Crystal & Space group & Theory & Cell volume V (9 atoms) [Å³] & Volume per atom [Å³] \\
\hline
HfZrSiO$_{6}$ & P3m1, No. 156 & PBEsol & 88.18 & 9.798 \\